compound, space group, method, "magnetic ions' share of the states at the poorer edge of the gap by DMFT, taken as 0 if there is no gap or a wide band sets it [%]"
CaMn2F6, #60, r2SCAN+DMFT at 600 K, 0.00